Simulation summary

At the r2SCAN+rVV10 level, NaCl-type ThN shows a net magnetic moment μ of 0.0 Bohr magnetons per atom.
According to DFT-r2SCAN, Ca4SbAsO (I4mm) has a net magnetic moment μ of 0.0 Bohr magnetons per atom.
According to r2SCAN+rVV10, NeHfCl3 (P63/mmc) has a net magnetic moment μ of 0.0 Bohr magnetons per atom.
According to DFT-r2SCAN, PtNiRa2 (P-3m1) has a net magnetic moment μ of 0.0 Bohr magnetons per atom.
According to r2SCAN+rVV10, Rb4Ga4Sn19 (P-43n) has a net magnetic moment μ of 0.0 Bohr magnetons per atom.
At the DFT-r2SCAN level, PtCaGe (I41md) shows a net magnetic moment μ of 0.0 Bohr magnetons per atom.
At the DFT-PBE level, Al2Rh (Fm-3m) shows a net magnetic moment μ of 0.0 Bohr magnetons per atom.
At the DFT-r2SCAN level, ReMgCO6 (P-1) shows a net magnetic moment μ of 0.0 Bohr magnetons per atom.